DFT results

r2SCAN run on Mg₁₃Ir₃ in R3̄c, #167 finished: mean Bader charge (Mg) = 1.36 e, mean Bader charge (Ir) = -5.90 e
r2SCAN run on Pb2OsO5(OH) in Cm finished: mean Bader charge (Pb) = 1.49 e, mean Bader charge (Os) = 2.64 e, mean Bader charge (O) = -1.04 e, mean Bader charge (H) = 0.61 e
r2SCAN run on Ta₂WGe₆ in C222, #21 finished: mean Bader charge (Ta) = 1.04 e, mean Bader charge (W) = 0.40 e, mean Bader charge (Ge) = -0.41 e
r2SCAN run on MoCoZn in I4mm, #107 finished: mean Bader charge (Mo) = 0.33 e, mean Bader charge (Co) = -0.26 e, mean Bader charge (Zn) = -0.08 e
r2SCAN run on Ba₂RhIrO₆ in C2/m, #12 finished: mean Bader charge (Ba) = 1.62 e, mean Bader charge (Rh) = 1.38 e, mean Bader charge (Ir) = 1.87 e, mean Bader charge (O) = -1.08 e
r2SCAN run on Ca₃GaAl₃ in C2/m, #12 finished: mean Bader charge (Ca) = 1.33 e, mean Bader charge (Ga) = -1.74 e, mean Bader charge (Al) = -0.75 e
r2SCAN run on Ti₅Si₂P₂ in Cmce, #64 finished: mean Bader charge (Ti) = 1.30 e, mean Bader charge (Si) = -1.53 e, mean Bader charge (P) = -1.73 e
r2SCAN run on YMn₆Ge₆ in P6/mmm, #191 finished: mean Bader charge (Y) = 1.62 e, mean Bader charge (Mn) = 0.26 e, mean Bader charge (Ge) = -0.53 e
r2SCAN run on Hf₃Zr₃Pt₄ in Pm, #6 finished: mean Bader charge (Hf) = 1.35 e, mean Bader charge (Zr) = 1.55 e, mean Bader charge (Pt) = -2.17 e
r2SCAN run on GdNi₄Si in Cmmm, #65 finished: mean Bader charge (Gd) = 1.56 e, mean Bader charge (Ni) = -0.41 e, mean Bader charge (Si) = 0.06 e
r2SCAN run on Ti₅Ta₅Si₆ in Amm2, #38 finished: mean Bader charge (Ti) = 1.17 e, mean Bader charge (Ta) = 0.69 e, mean Bader charge (Si) = -1.55 e
r2SCAN run on Sc₁₂Pt₆In in Im3̄, #204 finished: mean Bader charge (Sc) = 1.37 e, mean Bader charge (Pt) = -2.22 e, mean Bader charge (In) = -3.06 e
r2SCAN run on Nd2ONBr in P3m1 finished: mean Bader charge (Nd) = 1.98 e, mean Bader charge (O) = -1.40 e, mean Bader charge (N) = -1.77 e, mean Bader charge (Br) = -0.80 e
r2SCAN run on Ni₁₄CuSi in Amm2, #38 finished: mean Bader charge (Ni) = -0.03 e, mean Bader charge (Cu) = 0.01 e, mean Bader charge (Si) = 0.35 e
r2SCAN run on TaZn₁₆ in Cmcm, #63 finished: mean Bader charge (Ta) = 0.84 e, mean Bader charge (Zn) = -0.05 e
r2SCAN run on HfRhPdIn in F4̄3m, #216 finished: mean Bader charge (Hf) = 1.75 e, mean Bader charge (Rh) = -1.20 e, mean Bader charge (Pd) = -0.94 e, mean Bader charge (In) = 0.39 e
r2SCAN+rVV10 run on BiMnSe2I in C2/m finished: mean Bader charge (Bi) = 1.12 e, mean Bader charge (Mn) = 1.18 e, mean Bader charge (Se) = -0.86 e, mean Bader charge (I) = -0.59 e
r2SCAN+rVV10 run on K₂CaPbBr₆ in P2₁/c, #14 finished: mean Bader charge (K) = 0.85 e, mean Bader charge (Ca) = 1.56 e, mean Bader charge (Pb) = 1.21 e, mean Bader charge (Br) = -0.75 e
r2SCAN+rVV10 run on C8H7N3O3S in P-1 finished: mean Bader charge (C) = 0.08 e, mean Bader charge (H) = 0.09 e, mean Bader charge (O) = -1.30 e, mean Bader charge (N) = -0.15 e, mean Bader charge (S) = 3.03 e
r2SCAN+rVV10 run on RbAg₂IBr₂ in P2₁/m, #11 finished: mean Bader charge (Rb) = 0.86 e, mean Bader charge (Ag) = 0.36 e, mean Bader charge (I) = -0.35 e, mean Bader charge (Br) = -0.62 e
r2SCAN run on La5Cu6O4S7 in Imma finished: mean Bader charge (La) = 2.03 e, mean Bader charge (Cu) = 0.45 e, mean Bader charge (O) = -1.34 e, mean Bader charge (S) = -1.07 e
r2SCAN run on Nb₅Ga₂Ge in I4/mcm, #140 finished: mean Bader charge (Nb) = 0.62 e, mean Bader charge (Ga) = -0.99 e, mean Bader charge (Ge) = -1.12 e
r2SCAN run on Ba₂CaWN₄ in Fddd, #70 finished: mean Bader charge (Ba) = 1.43 e, mean Bader charge (Ca) = 1.47 e, mean Bader charge (W) = 2.26 e, mean Bader charge (N) = -1.65 e
r2SCAN run on GdOs₂CP in Cmcm, #63 finished: mean Bader charge (Gd) = 1.71 e, mean Bader charge (Os) = -0.04 e, mean Bader charge (C) = -1.18 e, mean Bader charge (P) = -0.45 e
r2SCAN+rVV10 run on Ba₃Sb₂Se₇ in C2/c, #15 finished: mean Bader charge (Ba) = 1.46 e, mean Bader charge (Sb) = 0.91 e, mean Bader charge (Se) = -0.89 e
r2SCAN run on La₃AuAl₃Sn₂ in P6̄2m, #189 finished: mean Bader charge (La) = 1.36 e, mean Bader charge (Au) = -2.26 e, mean Bader charge (Al) = 0.37 e, mean Bader charge (Sn) = -1.46 e
r2SCAN+rVV10 run on C₁₁H₁₀Cu₂I₂N₂S in P1̄, #2 finished: mean Bader charge (N) = -1.32 e, mean Bader charge (H) = 0.09 e, mean Bader charge (Cu) = 0.49 e, mean Bader charge (C) = 0.16 e, mean Bader charge (S) = 0.04 e, mean Bader charge (I) = -0.50 e
r2SCAN run on LaMg₄Pd in Pmma, #51 finished: mean Bader charge (La) = 1.05 e, mean Bader charge (Mg) = 0.73 e, mean Bader charge (Pd) = -3.99 e
r2SCAN run on SrPd4Sn2 in I4/mcm finished: mean Bader charge (Sr) = 1.41 e, mean Bader charge (Pd) = -0.58 e, mean Bader charge (Sn) = 0.45 e
r2SCAN run on Y₂MnPdC in P4/mmm, #123 finished: mean Bader charge (Y) = 1.72 e, mean Bader charge (Mn) = 0.36 e, mean Bader charge (Pd) = -1.76 e, mean Bader charge (C) = -2.03 e
r2SCAN run on Tb2HfS5 in Pnma finished: mean Bader charge (Tb) = 1.96 e, mean Bader charge (Hf) = 2.25 e, mean Bader charge (S) = -1.23 e
r2SCAN run on MgAu₆Zn₈ in R3̄, #148 finished: mean Bader charge (Mg) = 1.61 e, mean Bader charge (Au) = -0.95 e, mean Bader charge (Zn) = 0.51 e